{"formula": "monoclinic Pb3(AsO4)2", "sg": "P2_1/c", "xc": "DFT (r2SCAN)", "K/G": 1.92, "longitudinal elastic wave velocity (vl) [km s⁻¹]": 3.31, "speed of sound (transverse waves) [km s⁻¹]": 1.83, "average sound velocity [km s⁻¹]": 2.04, "Debye temperature θD [K]": 245, "κ_min [W/m-K]": 0.63}
{"formula": "rhombohedral Rh3PdIn4", "sg": "R-3m", "case": "(0001) surface plane, In-terminated, with Rh and In beneath", "xc": "DFT (r2SCAN)", "vacuum work function [eV]": 4.42}
{"formula": "tetragonal HfRhIrIn", "sg": "I-4m2", "xc": "DFT (r2SCAN)", "plasma frequency [eV]": 4.95, "vF,rms [×10⁵ m/s]": 8.24, "resistivity–mean free path product (ρλ) [×10⁻¹⁶ Ω m²]": 16.8, "ħω_p,min [eV]": 1.91, "Drude plasma energy (maximum over directions) [eV]": 8.14, "resistivity–mean free path product along the best axis [×10⁻¹⁶ Ω m²]": 6.29}
{"formula": "tetragonal Hf4SnPbAs6", "sg": "I-42m", "case": "-0.8% biaxial strain parallel to (100)", "xc": "DFT (r2SCAN)", "remark": "without LO-TO splitting", "top zone-centre optical mode [1/cm]": 241}
{"formula": "Y3Rh4Zn4", "sg": "Immm", "xc": "DFT (r2SCAN)", "avg. Bader vol. (Y) [Å3]": 15.2, "avg. Bader vol. (Rh) [Å3]": 23.4, "avg. Bader vol. (Zn) [Å3]": 14.8}
{"formula": "orthorhombic BaSrGa2Cl10", "sg": "Imm2", "xc": "hybrid DFT (HSE06)", "computed minimum direct energy gap [eV]": 3.802}
{"formula": "orthorhombic C12H8Cl2N4Ni", "sg": "Fdd2", "xc": "r²SCAN+rVV10", "theoretical density [g/cm3]": 1.83}
{"formula": "tetragonal Y2Mo3O12", "sg": "P-42_1m", "case": "Co_Mo defect, crystallographic site 4e, x/a = 0.21, y/b = 0.71, z/c = 0.64", "xc": "r²SCAN with HSE06 band edges", "(0/+) defect level above the top of the valence band [eV]": 1.43, "donor ionization energy (0/+) [eV]": 3.59, "acceptor ionization energy (−/0) [eV]": 2.16, "(−/0) defect level below the bottom of the conduction band [eV]": 2.86, "(2−/−) defect level above the top of the valence band [eV]": 3.14, "(2−/−) defect level below the bottom of the conduction band [eV]": 1.88}
{"formula": "amorphous Ga2O3", "case": "Ge on Ga's site, mean over sites, Fermi level at the valence band's top, against Ge and α-Ga", "xc": "DFT (r2SCAN)", "remark": "the same calculation in HSE06 failed its lab check; a learned potential made the glass", "ΔHf of the defect, charge state +1 [eV]": -0.71, "ΔHf of the defect, charge state 0 [eV]": 2.31, "ΔHf of the defect, charge state -1 [eV]": 4.68}
{"formula": "tetragonal Zn2SnGeAs4", "sg": "I-4", "xc": "DFT (r2SCAN)", "average Zn Bader charge [e]": 0.58, "average Sn Bader charge [e]": 0.82, "average Ge Bader charge [e]": 0.53, "average As Bader charge [e]": -0.63}
{"formula": "Ba2CoCuN2", "sg": "Pmmm", "xc": "PBEsol+SOC", "magnetic moment [μB per atom]": 0.00}
{"formula": "tetragonal V2CoRh", "sg": "P4/mmm", "xc": "r²SCAN + SOC", "MAE per unit volume [MJ/m³]": 0.20, "MAE [meV per magnetic atom]": 0.064}